| Crystal | Space group | Method | Long-wavelength refractive index (mean over directions) |
|---|---|---|---|
| ordered In0.2Ga0.8P | No. 82 | DFT-PBEsol | 3.291 |